{"compound": "monoclinic Ni2 O8 Te3", "space_group": "C2/c, monoclinic", "method": "r2SCAN+DMFT at 600 K, paramagnetic", "largest instantaneous local magnetic moment along one axis from DMFT [μB]": 1.92, "maximum persistent local magnetic moment along one axis in the paramagnetic state (DMFT) [μB]": 1.89, "PM-phase electronic gap within DMFT [eV]": 4.5}